r2SCAN with HSE06 band edges predicts that Pr(Sr) in orthorhombic SrZrO3 in Pnma, #62 (remark: further charges may be stable; 4f levels left out) has a transition level above valence band (+1/0) of 5.30 eV and a transition level below conduction band (+1/0) of 0.01 eV.

r2SCAN+rVV10 with HSE06 band edges predicts that interstitial Se in Ra2SrSe3 in P-3m1 (remark: further charges may be stable) has a transition level above valence band (+2/0) of 0.55 eV, a transition level below conduction band (+2/0) of 2.41 eV, a transition level above valence band (0/-2) of 2.60 eV and a transition level below conduction band (0/-2) of 0.36 eV.

HSE predicts that Eu(Ti) in amorphous O-Ti (33.3 at.% Ti, balance O) (site-averaged) (remark: this method failed its lab check; a learned potential made the glass) has a transition level above valence band (0/-1) of 1.12 eV, a transition level below conduction band (0/-1) of 3.12 eV, a transition level above valence band (-1/-2) of 3.75 eV and a transition level below conduction band (-1/-2) of 0.49 eV.

r2SCAN with HSE06 band edges gives Cl(O) in monoclinic LuNbO4 in P2/c, #13 (on the 4g position, fractional coordinates 0.25, 0.07, 0.59) (remark: further charges may be stable) a transition level above valence band (+1/0) of 3.95 eV.

HSE gives Te(Zn) in monoclinic CdZnTe2 in Cm, #8 (Wyckoff position 2a (0.49, 0, 0.49)) a transition level above valence band (+2/+1) of 0.15 eV, a transition level below conduction band (+2/+1) of 1.68 eV, a transition level above valence band (+1/0) of 0.44 eV, a transition level below conduction band (+1/0) of 1.40 eV, a transition level above valence band (0/-1) of 1.29 eV and a transition level below conduction band (0/-1) of 0.54 eV.

PBE0 gives the P(Si)-V(Si) complex in β-Si3N4 in P63/m, #176 (remark: the host may rearrange around P_Si–v_Si(0); the host may rearrange around P_Si–v_Si(-1); P_Si–v_Si can rearrange into a lower defect) a transition level above valence band (0/-1) of 1.64 eV.

r2SCAN with HSE06 band edges gives V(Ta) in M-LiTa3O8 (on the 8f position with (x, y, z) = (0.24, 0.09, 0.75)) a transition level above valence band (-2/-5) of 2.43 eV and a transition level below conduction band (-2/-5) of 2.51 eV.

HSE gives V(O) in orthorhombic MgHf2O5 in Cmcm, #63 (on the 8f position with (x, y, z) = (0, 0.05, 0.11)) (remark: further charges may be stable) a transition level above valence band (+2/+1) of 3.71 eV, a transition level below conduction band (+2/+1) of 2.74 eV, a transition level above valence band (+1/0) of 4.35 eV, a transition level below conduction band (+1/0) of 2.10 eV, a transition level above valence band (0/-1) of 5.94 eV and a transition level below conduction band (0/-1) of 0.51 eV.

r2SCAN+rVV10 with HSE06 band edges gives Sn(Bi) in trigonal BiI3 in P-31m, #162 a transition level above valence band (0/-1) of 1.38 eV and a transition level below conduction band (0/-1) of 1.50 eV.

DD-RSH-CAM gives In on Cd's site in Ag2CdSiTeSe3 in Cm a transition level above valence band (+1/0) of 1.40 eV, a transition level below conduction band (+1/0) of 0.12 eV, a transition level above valence band (0/-1) of 1.46 eV and a transition level below conduction band (0/-1) of 0.05 eV.

HSE predicts that S on Zn's site in zinc-blende ZnS in F-43m has a transition level above valence band (-1/-2) of 2.37 eV and a transition level below conduction band (-1/-2) of 1.00 eV.

r2SCAN with HSE06 band edges predicts that V(In) in trigonal Ag2InGaO4 in P-3m1, #164 (remark: further charges may be stable) has a transition level above valence band (+1/-2) of 0.47 eV, a transition level below conduction band (+1/-2) of 1.28 eV, a transition level above valence band (-2/-3) of 1.11 eV and a transition level below conduction band (-2/-3) of 0.64 eV.

r2SCAN with HSE06 band edges predicts that F(O) in monoclinic LaTaO4 (on the 4e position, fractional coordinates 0.16, -0.01, 0.14) (remark: further charges may be stable) has a transition level above valence band (+1/0) of 4.82 eV and a transition level below conduction band (+1/0) of 0.21 eV.

HSE gives V(S) in rhombohedral KTbS2 in R-3m, #166 (remark: further charges may be stable; 4f levels left out) a transition level above valence band (+2/+1) of 2.00 eV, a transition level below conduction band (+2/+1) of 1.20 eV, a transition level above valence band (+1/0) of 2.86 eV and a transition level below conduction band (+1/0) of 0.34 eV.

HSE predicts that Ti(Sn) in amorphous O-Sn (33.3 at.% Sn, balance O) (site-averaged) (remark: this method failed its lab check; a learned potential made the glass; only 2 of 6 sites gave a value) has a transition level above valence band (0/-1) of 3.65 eV and a transition level below conduction band (0/-1) of -1.31 eV.

r2SCAN with HSE06 band edges gives V(Ga) in tetragonal BaSr2GaO4F in I4/mcm, #140 a transition level above valence band (+3/+2) of 0.57 eV, a transition level below conduction band (+3/+2) of 5.17 eV, a transition level above valence band (+2/+1) of 1.31 eV, a transition level below conduction band (+2/+1) of 4.43 eV, a transition level above valence band (+1/0) of 1.56 eV and a transition level below conduction band (+1/0) of 4.18 eV.

PBE0 gives the Si(Al)-V(Al) complex in theta-Al2O3 (remark: the host may rearrange around Si_Al–v_Al(+2); the host may rearrange around Si_Al–v_Al(+1)) a transition level above valence band (+2/+1) of 0.49 eV.

r2SCAN with HSE06 band edges gives H(i) in delafossite CuScO2 in R-3m, #166 a transition level above valence band (+1/0) of 1.25 eV, a transition level below conduction band (+1/0) of 2.35 eV, a transition level above valence band (0/-1) of 2.13 eV and a transition level below conduction band (0/-1) of 1.47 eV.

r2SCAN+rVV10 with HSE06 band edges gives H(i) in monoclinic SrBi2O4 in C2/m, #12 a transition level above valence band (+1/-1) of 3.23 eV and a transition level below conduction band (+1/-1) of 0.50 eV.

HSE gives Cu(i) in amorphous O-Te (33.3 at.% Te, balance O) (site-averaged) (remark: this method failed its lab check; a learned potential made the glass) a transition level above valence band (+2/+1) of 1.64 eV, a transition level below conduction band (+2/+1) of 2.29 eV, a transition level above valence band (+1/0) of 2.89 eV, a transition level below conduction band (+1/0) of 1.04 eV, a transition level above valence band (0/-1) of 1.97 eV and a transition level below conduction band (0/-1) of 1.95 eV.

HSE predicts that Li(i) in amorphous O-Hf-Si-N (18.2 at.% Hf, 18.2 at.% Si and 18.2 at.% N, balance O) (site-averaged) (remark: this method failed its lab check in oxides; a learned potential made the glass; the carrier often lies away from the defect) has a transition level above valence band (+1/0) of 3.56 eV and a transition level below conduction band (+1/0) of 0.82 eV.

DD-RSH-CAM predicts that Se(Sb) in orthorhombic Sb4Se3S3 in Pmc21, #26 (Wyckoff 2b, (x, y, z) = (0.5, 0.21, 0.62)) has a transition level above valence band (+1/-1) of 0.77 eV and a transition level below conduction band (+1/-1) of 0.67 eV.

HSE predicts that S on O's site next to a vacancy of O in monoclinic HfO2 in P21/c (remark: S_O–v_O(+8) is lower with its parts further apart; S_O–v_O(+8) has rearranged away from the named sites; S_O–v_O(+8) may not be converged; S_O–v_O(+6) is lower with its parts further apart; S_O–v_O(+6) has rearranged away from the named sites; S_O–v_O(+6) may not be converged; the host may rearrange around S_O–v_O(+6); the host may rearrange around S_O–v_O(+8); a level of S_O–v_O may be missing) has a transition level above valence band (+8/+6) of 0.61 eV and a transition level below conduction band (+8/+6) of 5.07 eV.

r2SCAN with HSE06 band edges predicts that Mg(i) in trigonal MgZn4O5 in P3m1, #156 (remark: further charges may be stable) has a transition level above valence band (+2/+1) of 2.50 eV, a transition level below conduction band (+2/+1) of 0.22 eV, a transition level above valence band (+1/0) of 2.67 eV and a transition level below conduction band (+1/0) of 0.05 eV.